DFT results

Calculations on Al3Ga2NiLu3 in P-62m with DFT (r2SCAN) yield a unit cell volume of 164.5 Å³ and a number of atoms in the cell of 9.
Calculations on alpha-quartz-type AlPO4 with DFT (PBEsol) yield a unit cell volume (Z = 3) of 237.6 Å³ and a volume per atom of 13.20 Å³.
Calculations on Mn2CoSn in F-43m with DFT (PBEsol) (remark: doubtful) yield a unit cell volume (16 atoms) of 207.2 Å³.
With r²SCAN+rVV10, we obtain for P2Se in Pm a unit cell volume of 146.1 Å³, a number of atoms in the cell of 6 and a volume per atom of 24.35 Å³.
Calculations on GaInPAs in R3m with DFT (PBE) yield a unit cell volume (hexagonal axes, 12 atoms) of 301.7 Å³.
With r²SCAN+rVV10, we obtain for LuAgS2 in P3m1 a unit cell volume (Z = 1) of 88.28 Å³ and a volume per atom of 22.07 Å³.
With rVV10, we obtain for fluorite-type Ga2Pt a unit cell volume of 225.6 Å³, a number of atoms in the cell of 12 and a volume per atom of 18.80 Å³.
Calculations on anti-K2NiF4-type Ca4As2O with DFT (PBEsol) yield a unit cell volume (14 atoms) of 310.6 Å³.
With PET-OMat-S (machine-learned potential), we obtain for Mo3CuAl2 in P2/m a unit cell volume of 89.14 Å³ and a number of formula units Z of 1.
With DFT (PBEsol), we obtain for FeRu3Zn12 in Amm2 a unit cell volume of 420.4 Å³ and a number of formula units Z of 2.
With DFT (PBEsol), we obtain for Al2IrRh in P4/mmm a unit cell volume (4 atoms) of 53.32 Å³.
Calculations on Pd2NiFeP2 in P-4m2 with PET-OMat-S (machine-learned potential) yield a unit cell volume of 76.69 Å³ and a number of formula units Z of 1.
With DFT (r2SCAN), we obtain for Hg3Sn3Se2Te4 in Cm a unit cell volume of 690.8 Å³, a number of atoms in the cell of 24 and a volume per atom of 28.78 Å³.
Calculations on Zr2Ti2GeSi in P4mm with DFT (PBEsol) yield a unit cell volume (6 atoms) of 105.9 Å³.
Calculations on Al2GaInSb4 in P-4m2 with MACE-MPA-0+D3(BJ) (machine-learned potential) yield a unit cell volume of 241.6 Å³ and a number of formula units Z of 1.
Calculations on Sr2CdPSb in Cmc21 with hybrid DFT (HSE06) yield a unit cell volume (20 atoms) of 608.8 Å³.